Calculated properties

## hexagonal La<sub>2</sub>Au<sub>3</sub>Zn<sub>6</sub> intermetallic [P-62m]
r2SCAN results
interband contribution to ε<sub>2</sub> at 0.5 eV: 115
interband contribution to ε<sub>2</sub> at 0.75 eV: 77
interband contribution to ε<sub>2</sub> at 1 eV: 58
interband contribution to ε<sub>2</sub> at 1.25 eV: 38
interband contribution to ε<sub>2</sub> at 1.5 eV: 28
interband contribution to ε<sub>2</sub> at 2 eV: 17